According to r2SCAN, Ta3WMo [C2/m] has a conventional cell volume of 340.0 Å³ and a number of atoms in the cell of 20.
At the HSE06 level, YCuSTe [P21/c] shows a conventional cell volume of 346.1 Å³, a number of formula units Z of 4 and a volume per atom of 21.63 Å³.
According to PBEsol, KBa2Si2Cl [Cmmm] has a unit cell volume (12 atoms) of 384.5 Å³.
According to HISS, Nb5Al3 [Cmmm] has a cell volume V of 271.4 Å³ and a number of formula units Z of 2.
At the PET-MAD-S 1.6 (machine-learned potential) level, α-Sn [Fd-3m] shows a unit cell volume (8 atoms) of 285.0 Å³.
At the HSE06 level, TiGe [P213] shows a unit-cell volume of 128.8 Å³ and a number of formula units Z of 4.
At the SevenNet-0 (machine-learned potential) level, NaLiMn2O4 [Pmm2] shows a unit-cell volume of 85.28 Å³ and a number of formula units Z of 1.
At the r2SCAN level, BaAl2Ge2 [P-3m1] shows a unit cell volume of 124.1 Å³ and a number of atoms in the cell of 5.
According to PBEsol, Pb2CSi [R3m] has a volume of the conventional unit cell (hexagonal axes) of 285.7 Å³, a number of formula units Z of 3 and a volume per atom of 23.81 Å³.
At the LDA level, WS3 [P-421m] shows a unit cell volume of 448.5 Å³ and a number of formula units Z of 4.
According to vdW-DF-cx, AgAuBr2 [Pccm] has a conventional cell volume (8 atoms) of 210.0 Å³ and a volume per atom of 26.25 Å³.
According to r2SCAN, InAl3P2As2 [Cm] has a unit cell volume of 366.4 Å³ and a number of formula units Z of 2.
According to PBEsol, B4NP2As [Cm] has a unit cell volume of 175.7 Å³ and a number of formula units Z of 2.
According to r2SCAN, GdRe4Si2 [P42/mnm] has a cell volume V (Z = 2) of 224.7 Å³.
According to r2SCAN, ZrGe2 [Cmcm] has a cell volume V of 219.5 Å³, a number of formula units Z of 4 and a volume per atom of 18.29 Å³.
At the bond-order (force field) level, Cd3Zn5Te8 [R3m] shows a volume of the unit cell (hexagonal axes) of 1427 Å³ and a number of atoms in the cell of 48.
At the MACE-MPA-0 (machine-learned potential) level, FeSi [P63/mmc] shows a unit cell volume (4 atoms) of 59.45 Å³ and a volume per atom of 14.86 Å³.
At the PBEsol level, Zr8Rh [I4/mmm] shows a volume of the unit cell of 374.0 Å³ and a number of formula units Z of 2.
At the r2SCAN level, Fe3Pt2Ni [P4/mmm] shows a cell volume V of 78.50 Å³, a number of atoms in the cell of 6 and a volume per atom of 13.08 Å³.
According to MACE-MPA-0 (machine-learned potential), Mo3Cu [Pm-3n] has a cell volume V of 121.2 Å³, a number of formula units Z of 2 and a volume per atom of 15.14 Å³.
According to r2SCAN, Ni2Pt6Ge [C2/m] has a unit-cell volume of 258.3 Å³ and a number of formula units Z of 2.
At the r2SCAN+D3(BJ)-ATM level, K3BAsP [Cc] shows a cell volume V (24 atoms) of 703.2 Å³ and a volume per atom of 29.30 Å³.
At the r2SCAN level, La2AgZn4Al3 [P-4m2] shows a unit cell volume of 202.3 Å³ and a number of atoms in the cell of 10.
At the PBEsol level, LiInRuH6 [P312] shows a cell volume V of 87.62 Å³ and a number of formula units Z of 1.
At the MS2 level, perovskite TbMnO3 shows a cell volume V of 224.8 Å³ and a number of atoms in the cell of 20.
According to r2SCAN+rVV10, Tl5Nb4Se8 [R3m] has a volume of the conventional unit cell (hexagonal axes) of 2561 Å³ and a number of formula units Z of 6.
At the r2SCAN level, NaY2Al3Hf2O12 [I41/acd] shows a cell volume V of 1915 Å³, a number of atoms in the cell of 160 and a volume per atom of 11.97 Å³.
According to r2SCAN+rVV10, CdSnBr4 [C2/m] has a unit-cell volume (12 atoms) of 376.6 Å³.
At the MS-B86bl level, Sc6RuSe2 [P-62m] shows a volume of the conventional unit cell (Z = 1) of 184.1 Å³.
At the rev-vdW-DF2 level, GeIn2Sb2Te7 [P3m1] shows a cell volume of 372.1 Å³ and a number of atoms in the cell of 12.
At the HSE06+D3(BJ) level, Ge2SnS2Se4 [P3m1] shows a volume of the unit cell of 194.3 Å³ and a number of atoms in the cell of 9.
According to PBE, NbSTe [F-43m] has a unit-cell volume (Z = 16) of 1219 Å³ and a volume per atom of 25.39 Å³.